Ca₂CN₂O (R-3m) by DFT (PBEsol) → hole conductivity effective mass (directional harmonic mean) 0.992 m₀, Voigt–Reuss–Hill shear modulus 24.70 GPa, Hill-averaged Young's modulus 67.96 GPa, elastic stiffness constant C11 135.3 GPa, elastic stiffness constant C12 53.54 GPa
Cs₂ThI₄Br₂ (C2/m) by DFT (PBEsol) (remark: doubtful) → hole conductivity effective mass (directional harmonic mean) 1.302 m₀
BaPbHfZrO₆ (Cm) by r2SCAN meta-GGA (remark: doubtful) → hole conductivity effective mass (directional harmonic mean) 1.157 m₀
ZnIn₂SnO₆ (R3) by r2SCAN meta-GGA → hole conductivity effective mass (directional harmonic mean) 2.038 m₀
LiLa2AuO2TeS (Pmm2), 1 + 1 superlattice by r2SCAN meta-GGA → hole conductivity effective mass (directional harmonic mean) 0.472 m₀
Cs₂NpCl₆ (Fm-3m) by r2SCAN meta-GGA (remark: doubtful) → hole conductivity effective mass (directional harmonic mean) 5.590 m₀
Sr₂SH₂ (P-3m1) by r2SCAN meta-GGA → hole conductivity effective mass (directional harmonic mean) 0.580 m₀
BaSc₂HfO₆ (P4/mmm), constrained to the BaAl₂HfO₆ lattice by DFT (PBEsol) (remark: doubtful) → hole conductivity effective mass (directional harmonic mean) 0.886 m₀
KLi₄CuO₂Se (P4/mmm) by PBEsol+U (remark: doubtful) → hole conductivity effective mass (directional harmonic mean) 0.589 m₀
Y2InCu3O6 (C2/m) by SOGGA (remark: doubtful) → hole conductivity effective mass (directional harmonic mean) 2.647 m₀
KNaTlPO₄ (I-4) by HSE06 hybrid DFT (remark: doubtful) → hole conductivity effective mass (directional harmonic mean) 1.270 m₀
Pb₃In₂O₅Se (P4/mmm) by mTASK → hole conductivity effective mass (directional harmonic mean) 0.570 m₀
ordered In₀.₅Ga₀.₅Se (Pmn2₁) by DFT (PBEsol) → hole conductivity effective mass (directional harmonic mean) 0.419 m₀, Voigt–Reuss–Hill shear modulus 22.82 GPa, Hill-averaged Young's modulus 56.08 GPa, Poisson's ratio (Voigt–Reuss–Hill average) 0.229, v_L (polycrystal) 3.285 km s⁻¹
SrSnS₃ (C2/m) by r2SCAN meta-GGA (remark: doubtful) → hole conductivity effective mass (directional harmonic mean) 0.634 m₀